hcp Pt (P63/mmc) by MEAM (force field) -> unit cell volume 30.10 Å³, number of atoms in the cell 2
CoGeF$_4$ (C2/c, monoclinic) by PET-OMat-S (machine-learned potential) -> unit cell volume 320.3 Å³, number of formula units Z 4
NbRuN (P4/nmm, tetragonal) by r2SCAN meta-GGA -> unit cell volume 71.89 Å³, number of atoms in the cell 6, volume per atom 11.98 Å³
ordered Rb$_{0.5}$K$_{0.5}$PF$_4$ (C2, monoclinic) by PET-MAD-S 1.6 (machine-learned potential) -> unit cell volume (24 atoms) 409.3 Å³
In$_2$Al$_2$AsSb$_3$ (P3m1, trigonal) by r2SCAN meta-GGA -> unit cell volume 244.2 Å³, number of formula units Z 1
YGa$_3$ (P6$_3$/mmc, hexagonal) by r2SCAN meta-GGA -> unit cell volume 153.4 Å³, number of formula units Z 2, volume per atom 19.18 Å³
TiCo$_4$BeGa$_2$ (P4/mmm, tetragonal) by r2SCAN meta-GGA -> unit cell volume (Z = 1) 90.16 Å³
chalcopyrite MgSnAs$_2$ by DFT (PBEsol) -> unit cell volume (16 atoms) 441.0 Å³
Ba$_2$AsTaO$_6$ (Fm$\bar{3}$m, cubic) by PW91 -> unit cell volume (Z = 4) 588.5 Å³
Re4Os2Ir (P21/m) by r2SCAN meta-GGA -> unit cell volume (Z = 2) 201.2 Å³
Li$_2$CuPuCl$_8$ (P$\bar{1}$, triclinic) by r²SCAN+rVV10 -> unit cell volume (Z = 1) 275.4 Å³, volume per atom 22.95 Å³
PdZn$_3$ (P6$_3$/mmc, hexagonal) by HSE12s -> unit cell volume (Z = 2) 115.1 Å³, volume per atom 14.38 Å³
YCo$_2$In (P6$_3$/mmc, hexagonal) by r2SCAN meta-GGA -> unit cell volume 143.9 Å³, number of atoms in the cell 8
Sr4Ti2MoRuO12 (I4/mmm) by DFT (PBEsol) -> unit cell volume 476.5 Å³, number of formula units Z 2
FePt2 (I4/mmm) by r2SCAN meta-GGA -> unit cell volume (6 atoms) 86.22 Å³, volume per atom 14.37 Å³
CuPt-type In$_{0.5}$Ga$_{0.5}$P by CHGNet 0.3.0 (machine-learned potential) -> unit cell volume (hexagonal axes) 277.3 Å³, number of atoms in the cell 12, volume per atom 23.11 Å³